Formula  Space group  Method  Result
AgPt  #194  DFT-r2SCAN  unit cell volume (Z = 2) 64.12 Å³
YCuS2  P-421m  DFT-r2SCAN  unit cell volume 164.1 Å³; number of formula units Z 2; volume per atom 20.51 Å³
Ge2O3  #148  rev-vdW-DF2  unit cell volume (hexagonal axes) 410.3 Å³; number of atoms in the cell 30
RbTlEr4Ta2W4O24  P-1  DFT-r2SCAN  unit cell volume (Z = 1) 726.1 Å³